Formula & Space group & Method & Remark & Result \\
\hline
NbSiC2 & P6_3mc & PET-OMat-S (machine-learned potential) & - & conventional cell volume (8 atoms) 99.94 Å³ \\
VCo2B4 & Immm & r²SCAN & - & conventional cell volume (Z = 2) 107.4 Å³; volume per atom 7.670 Å³ \\
Li2IrCl6 & R-3 & r2SCAN+rVV10 & - & conventional cell volume (hexagonal axes) 553.0 Å³; number of atoms in the cell 27 \\
PtBaO3 & P6_3cm & r²SCAN & - & conventional cell volume 464.7 Å³; number of atoms in the cell 30; volume per atom 15.49 Å³ \\
Sr2ZrNi3Sb4 & P-4m2 & MACE-MPA-0 (machine-learned potential) & - & conventional cell volume 227.4 Å³; number of atoms in the cell 10 \\
VW2HfSi4 & Pm & r²SCAN & - & conventional cell volume (16 atoms) 234.3 Å³ \\
LuRbTe2 & P6_3/mmc & r2SCAN+SOC & - & conventional cell volume (8 atoms) 289.7 Å³ \\
CoSb2Te5 & P-3 & r2SCAN+rVV10 & - & conventional cell volume 965.8 Å³; number of formula units Z 4 \\
AlB3N4 & Pm & GFN1-xTB (tight binding) & - & conventional cell volume 64.39 Å³; number of formula units Z 1 \\
In2GeHfO7 & Cm & GGA-PBEsol & - & conventional cell volume 308.5 Å³; number of atoms in the cell 22 \\
ZnTe & F-43m & GGA-PBEsol & - & conventional cell volume (8 atoms) 223.4 Å³ \\
BiAsSeTe2 & R3m & PET-MAD-S 1.6+D3(BJ) (machine-learned potential) & - & conventional cell volume (hexagonal axes, 15 atoms) 443.4 Å³ \\
Al2YBO6 & R32 & GGA-PBEsol & - & conventional cell volume (hexagonal axes) 283.5 Å³; number of formula units Z 3 \\
GaMnFe2 & I4/mmm & r²SCAN & - & conventional cell volume (8 atoms) 102.0 Å³ \\
AlAg6Sb & P4/mmm & r²SCAN & - & conventional cell volume 144.2 Å³; number of formula units Z 1; volume per atom 18.02 Å³ \\
Mn2BF7 & C2 & r2SCAN+U+rVV10 & - & conventional cell volume (Z = 2) 248.4 Å³ \\
Sn3SeTe2 & P-3m1 & r²SCAN & - & conventional cell volume (Z = 1) 183.4 Å³ \\
C5H2AgN5 & Pna2_1 & r2SCAN+rVV10 & - & conventional cell volume 568.4 Å³; number of atoms in the cell 52 \\
Sc3Se3S & Cm & r2SCAN+rVV10 & - & conventional cell volume 315.3 Å³; number of atoms in the cell 14 \\
Pb3CuZr5 & P6_3/mcm & EAM (force field) & doubtful: it relaxed to a cell whose proportions differ from the given one's by over 8% & conventional cell volume 472.3 Å³; number of atoms in the cell 18; volume per atom 26.24 Å³ \\
LuLiSTe & R-3m & GGA-PBEsol & - & conventional cell volume (hexagonal axes, 24 atoms) 558.5 Å³ \\
α-RbN3 & I4/mcm & PET-OMat-S+D3(BJ) (machine-learned potential) & - & conventional cell volume 298.9 Å³; number of formula units Z 4 \\
La4GeSb & P2_1/m & r2SCAN+SOC & - & conventional cell volume 394.5 Å³; number of formula units Z 2 \\
Ir3Ti3Ge2Si & P-62m & PET-OMat-S (machine-learned potential) & - & conventional cell volume (9 atoms) 136.0 Å³ \\
B1 InN & - & LDA & - & conventional cell volume (Z = 4) 98.78 Å³ \\
Ba2SrIn & P4mm & r²SCAN & - & conventional cell volume 199.7 Å³; number of atoms in the cell 4 \\
Al2GaIn2P5 & Cm & PET-OMAD-S (machine-learned potential) & - & conventional cell volume 444.4 Å³; number of formula units Z 2 \\
B8P3As4Sb & Pm & r²SCAN & - & conventional cell volume (Z = 1) 214.7 Å³; volume per atom 13.42 Å³ \\
ZrMgO3 & I4/mcm & CHGNet 0.3.0 (machine-learned potential) & - & conventional cell volume (20 atoms) 255.3 Å³ \\
Zn3CdMg2O6 & R3 & MACE-MPA-0 (machine-learned potential) & - & conventional cell volume (hexagonal axes) 466.9 Å³; number of formula units Z 3 \\
MnB4 & Immm & PET-OMat-S (machine-learned potential) & - & conventional cell volume (10 atoms) 72.86 Å³ \\
LaRhP & I41md & optB88-vdW & - & conventional cell volume (12 atoms) 251.2 Å³ \\